| Compound | Space group | Method | Remark | Net magnetic moment per formula unit [μB] |
|---|---|---|---|---|
| Cu6Mn9O20 | P-1 | r²SCAN+U | - | 29.00 |
| WRe4OsC3 | P6_3mc | r2SCAN | - | 0.00 |
| PdSnS | Pca21 | r²SCAN+rVV10 | - | 0.00 |
| Cs2LiMoF6 | Fm-3m | PBEsol | other calculations of this phase find no net moment | 3.0 |